Calculated properties

crystal & symmetry & case & functional & remark & result \\
\hline
rhombohedral HfSnO3 & R-3 & electrons in the conduction band & HSE06 + spin-orbit coupling & - & highest power factor normalised by the relaxation time at 300 K 24 ×10¹⁰ W/(m K² s); highest power factor normalised by the relaxation time at 600 K 43 ×10¹⁰ W/(m K² s); highest power factor normalised by the relaxation time at 900 K 56 ×10¹⁰ W/(m K² s) \\
La3NbO7 & Pnma & holes & HSE06 + spin-orbit coupling & - & highest power factor normalised by the relaxation time at 300 K 8.4 ×10¹⁰ W/(m K² s); highest power factor normalised by the relaxation time at 600 K 14 ×10¹⁰ W/(m K² s); highest power factor normalised by the relaxation time at 900 K 15 ×10¹⁰ W/(m K² s) \\
o-SiP2 & Pbam & free holes & HSE06 + spin-orbit coupling & - & highest power factor normalised by the relaxation time at 300 K 8.1 ×10¹⁰ W/(m K² s); highest power factor normalised by the relaxation time at 600 K 17 ×10¹⁰ W/(m K² s); highest power factor normalised by the relaxation time at 900 K 27 ×10¹⁰ W/(m K² s) \\
post-aragonite SrCO3 & Pmmn & holes & r²SCAN + spin-orbit coupling & - & highest power factor normalised by the relaxation time at 300 K 12 ×10¹⁰ W/(m K² s); highest power factor normalised by the relaxation time at 600 K 32 ×10¹⁰ W/(m K² s); highest power factor normalised by the relaxation time at 900 K 47 ×10¹⁰ W/(m K² s) \\
monoclinic MgSnAsP & Cc & free holes & HSE06 + spin-orbit coupling & - & maximum S²σ/τ at 300 K for abs(S) ≥ 100 μV/K 8.4 ×10¹⁰ W/(m K² s) \\
hexagonal ZrO & P-62m & electrons in the conduction band & HSE06 + spin-orbit coupling & - & highest power factor normalised by the relaxation time at 300 K 1.0 ×10¹⁰ W/(m K² s); highest power factor normalised by the relaxation time at 600 K 3.1 ×10¹⁰ W/(m K² s); highest power factor normalised by the relaxation time at 900 K 8.0 ×10¹⁰ W/(m K² s) \\
chalcopyrite ZnSiAs2 & - & electrons in the conduction band & HSE06 + spin-orbit coupling & - & maximum S²σ/τ at 300 K for abs(S) ≥ 100 μV/K 12 ×10¹⁰ W/(m K² s); maximum S²σ/τ at 600 K for abs(S) ≥ 100 μV/K 51 ×10¹⁰ W/(m K² s) \\
orthorhombic ScPtP & Pnma & electrons in the conduction band & r²SCAN + spin-orbit coupling & The undoped crystal's own electrons and holes change the coefficient by 10 μV/K or more up to 10²⁰ per cm³ at 300 K, up to 10²⁰ at 600 K and up to 10²¹ at 900 K, and the second set's often at heavier doping and lower temperature too. Those values hang on the overlap, and on giving electrons and holes the same relaxation time. r2SCAN can close a real gap. HSE06 gives these bands no gap & highest power factor normalised by the relaxation time at 300 K 3.1 ×10¹⁰ W/(m K² s); highest power factor normalised by the relaxation time at 600 K 12 ×10¹⁰ W/(m K² s); highest power factor normalised by the relaxation time at 900 K 21 ×10¹⁰ W/(m K² s) \\
cubic SrTiO3 & - & electrons in the conduction band & r²SCAN + spin-orbit coupling & - & highest power factor normalised by the relaxation time at 300 K 25 ×10¹⁰ W/(m K² s); highest power factor normalised by the relaxation time at 600 K 68 ×10¹⁰ W/(m K² s); highest power factor normalised by the relaxation time at 900 K 110 ×10¹⁰ W/(m K² s) \\
Sc2TiO5 & Cmcm & holes & r²SCAN + spin-orbit coupling & - & highest power factor normalised by the relaxation time at 300 K 12 ×10¹⁰ W/(m K² s); highest power factor normalised by the relaxation time at 600 K 28 ×10¹⁰ W/(m K² s); highest power factor normalised by the relaxation time at 900 K 38 ×10¹⁰ W/(m K² s) \\
monoclinic CaAlH5 & P21/c & free holes & r²SCAN + spin-orbit coupling & - & highest power factor normalised by the relaxation time at 300 K 6.2 ×10¹⁰ W/(m K² s); highest power factor normalised by the relaxation time at 600 K 16 ×10¹⁰ W/(m K² s); highest power factor normalised by the relaxation time at 900 K 24 ×10¹⁰ W/(m K² s) \\
InGeS3 & C2/m & electrons & r²SCAN + spin-orbit coupling & The undoped crystal's own electrons and holes change the coefficient by 10 μV/K or more up to 10¹⁸ per cm³ at 900 K, and the second set's often at heavier doping and lower temperature too. Those values hang on the gap, and on giving electrons and holes the same relaxation time. r2SCAN usually makes a gap too narrow. HSE06 gives these bands a gap of 1.41 eV & highest power factor normalised by the relaxation time at 300 K 8.7 ×10¹⁰ W/(m K² s); highest power factor normalised by the relaxation time at 600 K 23 ×10¹⁰ W/(m K² s); highest power factor normalised by the relaxation time at 900 K 36 ×10¹⁰ W/(m K² s) \\
trigonal Zr(HPO3)2 & P-3 & free holes & HSE06 + spin-orbit coupling & - & highest power factor normalised by the relaxation time at 300 K 10 ×10¹⁰ W/(m K² s); highest power factor normalised by the relaxation time at 600 K 20 ×10¹⁰ W/(m K² s); highest power factor normalised by the relaxation time at 900 K 27 ×10¹⁰ W/(m K² s) \\
Ga2SiSe & I-42d & holes & HSE06 + spin-orbit coupling & - & highest power factor normalised by the relaxation time at 300 K 16 ×10¹⁰ W/(m K² s); highest power factor normalised by the relaxation time at 600 K 49 ×10¹⁰ W/(m K² s); highest power factor normalised by the relaxation time at 900 K 84 ×10¹⁰ W/(m K² s) \\
orthorhombic HgBeS2 & Pna21 & electrons in the conduction band & r²SCAN + spin-orbit coupling & - & highest power factor normalised by the relaxation time at 300 K 2.0 ×10¹⁰ W/(m K² s); highest power factor normalised by the relaxation time at 600 K 5.5 ×10¹⁰ W/(m K² s); highest power factor normalised by the relaxation time at 900 K 9.7 ×10¹⁰ W/(m K² s) \\
diamond cubic Si & Fd-3m & electrons in the conduction band & r²SCAN + spin-orbit coupling & The undoped crystal's own electrons and holes change the coefficient by 10 μV/K or more up to 10¹⁹ per cm³ at 900 K, and the second set's often at heavier doping and lower temperature too. Those values hang on the gap, and on giving electrons and holes the same relaxation time. r2SCAN usually makes a gap too narrow. HSE06 gives these bands a gap of 1.13 eV & highest power factor normalised by the relaxation time at 300 K 17 ×10¹⁰ W/(m K² s); highest power factor normalised by the relaxation time at 600 K 59 ×10¹⁰ W/(m K² s); highest power factor normalised by the relaxation time at 900 K 120 ×10¹⁰ W/(m K² s) \\
Ga2Te3 & Imm2 & holes & HSE06 + spin-orbit coupling & - & highest power factor normalised by the relaxation time at 300 K 11 ×10¹⁰ W/(m K² s); highest power factor normalised by the relaxation time at 600 K 21 ×10¹⁰ W/(m K² s); highest power factor normalised by the relaxation time at 900 K 30 ×10¹⁰ W/(m K² s) \\
orthorhombic YScO3 & Pnma & electrons in the conduction band & r²SCAN + spin-orbit coupling & - & highest power factor normalised by the relaxation time at 300 K 21 ×10¹⁰ W/(m K² s); highest power factor normalised by the relaxation time at 600 K 37 ×10¹⁰ W/(m K² s); highest power factor normalised by the relaxation time at 900 K 41 ×10¹⁰ W/(m K² s) \\
hexagonal Sr3(BO3)P & P63/mmc & electrons in the conduction band & HSE06 + spin-orbit coupling & - & highest power factor normalised by the relaxation time at 900 K 45 ×10¹⁰ W/(m K² s) \\
α-ZrI2 & P21/m & holes & r²SCAN + spin-orbit coupling & The undoped crystal's own electrons and holes change the coefficient by 10 μV/K or more up to 10¹⁸ per cm³ at 300 K, up to 10²⁰ at 600 K and up to 10²⁰ at 900 K, and the second set's often at heavier doping and lower temperature too. Those values, of which some even have their sign reversed, hang on the gap, and on giving electrons and holes the same relaxation time. r2SCAN usually makes a gap too narrow & highest power factor normalised by the relaxation time at 300 K 6.4 ×10¹⁰ W/(m K² s); highest power factor normalised by the relaxation time at 600 K 13 ×10¹⁰ W/(m K² s); highest power factor normalised by the relaxation time at 900 K 23 ×10¹⁰ W/(m K² s) \\
trigonal MgZn2As2 & P-3m1 & free holes & r²SCAN + spin-orbit coupling & The undoped crystal's own electrons and holes change the coefficient by 10 μV/K or more up to 10¹⁹ per cm³ at 600 K and up to 10²⁰ at 900 K, and the second set's often at heavier doping and lower temperature too. Those values, of which some even have their sign reversed, hang on the gap, and on giving electrons and holes the same relaxation time. r2SCAN usually makes a gap too narrow. HSE06 gives these bands a gap of 0.58 eV & highest power factor normalised by the relaxation time at 300 K 6.8 ×10¹⁰ W/(m K² s); highest power factor normalised by the relaxation time at 600 K 24 ×10¹⁰ W/(m K² s); highest power factor normalised by the relaxation time at 900 K 46 ×10¹⁰ W/(m K² s) \\
monoclinic Sr2P2S6 & P21/c & electrons in the conduction band & r²SCAN + spin-orbit coupling & - & maximum S²σ/τ at 300 K for abs(S) ≥ 100 μV/K 9.2 ×10¹⁰ W/(m K² s) \\
K2ZnSi2O6 & C2221 & holes & HSE06 + spin-orbit coupling & The holes are so heavy that they may hop rather than move in bands, which the calculation assumes & highest power factor normalised by the relaxation time at 300 K 9.8 ×10¹⁰ W/(m K² s); highest power factor normalised by the relaxation time at 600 K 11 ×10¹⁰ W/(m K² s); highest power factor normalised by the relaxation time at 900 K 12 ×10¹⁰ W/(m K² s) \\
trigonal ZrP2O6F2 & P-3m1 & electrons in the conduction band & r²SCAN + spin-orbit coupling & - & highest power factor normalised by the relaxation time at 300 K 8.4 ×10¹⁰ W/(m K² s); highest power factor normalised by the relaxation time at 600 K 17 ×10¹⁰ W/(m K² s); highest power factor normalised by the relaxation time at 900 K 28 ×10¹⁰ W/(m K² s) \\